Computed values

At the r²SCAN level, GaTiVO6 in P42nm shows a cell volume (Z = 2) of 180.2 Å³.
According to r2SCAN+D3(BJ), K2Cs2OI2 in I4/mmm has a cell volume (14 atoms) of 549.5 Å³.
At the r2SCAN+rVV10 level, InAs in P42/mnm shows a cell volume (8 atoms) of 237.1 Å³ and a volume per atom of 29.64 Å³.
At the r²SCAN level, Ni3Sb2Se2 in P-3m1 shows a cell volume of 127.9 Å³ and a number of formula units Z of 1.
According to r2SCAN+rVV10, K2NiF4 in I4/mmm has a cell volume of 205.1 Å³ and a number of atoms in the cell of 14.
According to PBE, Ni4YC in P6/mmm has a cell volume (Z = 2) of 146.4 Å³.
At the r²SCAN level, Pb2ZrTiO6 (PZT 50/50) in R3 shows a cell volume (hexagonal axes) of 1632 Å³ and a number of atoms in the cell of 120.
According to optB86b-vdW, LuCaNaH6 in P-6 has a cell volume (Z = 1) of 96.18 Å³.
At the PBEsol level, VP2 (vanadium diphosphide) in C2/m shows a cell volume (12 atoms) of 159.1 Å³.
At the r²SCAN level, Pt2Rb2Ge in Immm shows a cell volume of 262.1 Å³, a number of atoms in the cell of 10 and a volume per atom of 26.21 Å³.
At the PBEsol level, CuAgCa in P4/nmm shows a cell volume (Z = 2) of 123.5 Å³ and a volume per atom of 20.58 Å³.
According to LDA, Cd4Se3Te in P3m1 has a cell volume (8 atoms) of 230.6 Å³.
At the r²SCAN level, Cd3ZnPt4Hf4 in P-1 shows a cell volume (12 atoms) of 218.5 Å³.
At the LDA level, BAs (boron arsenide) in P-6m2 shows a cell volume (4 atoms) of 70.37 Å³.
At the LDA level, CuBa3N2O in P4/mmm shows a cell volume (7 atoms) of 140.7 Å³.
According to PBEsol, Zn2IrSr in R3m has a cell volume (hexagonal axes) of 259.2 Å³ and a number of formula units Z of 3.
According to PBEsol, GaN (gallium nitride) in P4_2/mnm has a cell volume (8 atoms) of 95.34 Å³.
At the PBE level, simple cubic bismuth shows a cell volume of 35.00 Å³ and a number of atoms in the cell of 1.
According to OFR2, Ga4Ta3HfSb4 in I4mm has a cell volume of 461.4 Å³, a number of atoms in the cell of 24 and a volume per atom of 19.22 Å³.
At the r2SCAN+rVV10 level, SrPbO3 (strontium plumbate) in R3c shows a cell volume (hexagonal axes, 30 atoms) of 442.2 Å³.
At the r2SCAN+rVV10 level, XeF3 in P2_1/c shows a cell volume of 282.9 Å³, a number of atoms in the cell of 16 and a volume per atom of 17.68 Å³.
According to r2SCAN+U+rVV10, VSn2O5 in C2/m has a cell volume (Z = 2) of 191.5 Å³ and a volume per atom of 11.97 Å³.
According to PBEsol, LaCrCl5F in I4mm has a cell volume (16 atoms) of 468.3 Å³.
At the MEAM (force field) level, rock-salt TiC in Fm-3m shows a cell volume (Z = 4) of 86.35 Å³.